GGA-PBEsol run on Au2InGa4 (space group C2/m) finished: volume of the conventional unit cell (Z = 2) = 272.7 Å³, volume per atom = 19.48 Å³
r²SCAN run on orthorhombic As3CoMo2 (space group Pnma) finished: volume of the conventional unit cell = 371.5 Å³, number of formula units Z = 4
GGA-PBEsol run on orthorhombic Al2CoNi (space group Pmn21) finished: volume of the conventional unit cell (8 atoms) = 94.49 Å³, volume per atom = 11.81 Å³
HSE run on rhombohedral BaGaIrNi (space group R3m) finished: volume of the conventional unit cell (hexagonal axes, Z = 3) = 268.5 Å³, volume per atom = 22.37 Å³
GGA-PBEsol run on cubic Laves phase LuAl2 (space group Fd-3m) finished: volume of the conventional unit cell = 452.7 Å³, number of formula units Z = 8
r2SCAN+rVV10 run on Ag2CdSnSe2S2 (space group Fmm2) finished: volume of the conventional unit cell (Z = 4) = 825.0 Å³, volume per atom = 25.78 Å³
MACE-MPA-0 (machine-learned potential) run on trigonal Al2CaPbSi (space group P3m1) finished: volume of the conventional unit cell (5 atoms) = 121.4 Å³
r²SCAN run on orthorhombic N4W2Zn (space group Pmn21) finished: volume of the conventional unit cell = 154.8 Å³, number of atoms in the cell = 14
r²SCAN run on Fe3Co2 (space group I4/mmm) finished: volume of the conventional unit cell = 115.1 Å³, number of formula units Z = 2
SevenNet-l3i5 (machine-learned potential) run on tetragonal AlCuHg2Se4 (space group I-4) finished: volume of the conventional unit cell = 419.9 Å³, number of atoms in the cell = 16, volume per atom = 26.25 Å³
r2SCAN0 run on bytízite (Cu3SbSe3) finished: volume of the conventional unit cell (28 atoms) = 586.9 Å³
GGA-PBEsol run on monoclinic ordered Sn0.125Ge0.125Si0.75 (space group Cm) finished: volume of the conventional unit cell = 350.6 Å³, number of atoms in the cell = 16
PET-MAD-S 1.6 (machine-learned potential) run on triclinic GeN8Si3Zn4 (space group P1) finished: volume of the conventional unit cell = 177.4 Å³, number of formula units Z = 1
r2SCAN+U run on triclinic Ni3Fe2(HPO3)4(SeO3)2·2H2O (space group P-1) finished: volume of the conventional unit cell = 425.9 Å³, number of formula units Z = 1
r²SCAN run on hexagonal AuGaHf (space group P-6m2) finished: volume of the conventional unit cell = 108.7 Å³, number of formula units Z = 2
rev-vdW-DF2 run on orthorhombic AuBiH4 (space group Cmmm) finished: volume of the conventional unit cell = 155.4 Å³, number of atoms in the cell = 12